First-principles data

Sc6Zn2N (space group R-3) was studied in r2SCAN, where its total magnetic moment equals 0.00 μB/formula unit. Al6CrTa (space group No. 123) was studied in TM (remark: another spin order may be lower), where its total magnetic moment equals 1.32 μB/formula unit. Within r2SCAN, Tl3Pt4Rb3 (space group No. 65) is found to have a total magnetic moment of 0.00 μB/formula unit. Within r²SCAN+rVV10, Bi2Mg2Ba (space group No. 164) is found to have a total magnetic moment of 0.00 μB/formula unit. Within HSE06, NaKO2 (space group No. 194) is found to have a total magnetic moment of 0.00 μB/formula unit. La5NS4 (space group No. 166) was studied in r2SCAN, where its total magnetic moment equals 0.00 μB/formula unit. Within r²SCAN+U, V3GaO9 (space group No. 12) is found to have a total magnetic moment of 0.00 μB/formula unit. Within rev-vdW-DF2, YHBr (space group No. 166) is found to have a total magnetic moment of 0.00 μB/formula unit. Zr5B4 (space group Pnma) was studied in r2SCAN, where its total magnetic moment equals 0.00 μB/formula unit. Within r²SCAN+rVV10, Ta2AcO6 (space group No. 51) is found to have a total magnetic moment of 0.00 μB/formula unit. RuYCaSrO6 (space group No. 7) was studied in r2SCAN, where its total magnetic moment equals 0.00 μB/formula unit. Within PBEsol, Pb3SnIn2Fe6 (space group No. 44) (remark: not the ground state) is found to have a total magnetic moment of 11.36 μB/formula unit. CaTlI3 (space group No. 74) was studied in HSEsol, where its total magnetic moment equals 0.00 μB/formula unit. CdBiTeI3 (space group No. 156) was studied in r2SCAN, where its total magnetic moment equals 0.00 μB/formula unit. Within PW91, Co5Ge2Si3 (space group P4/mmm) (remark: another spin order may be lower) is found to have a total magnetic moment of 2.99 μB/formula unit. Within r2SCAN, Ni2Si (space group P-62m) is found to have a total magnetic moment of 0.00 μB/formula unit.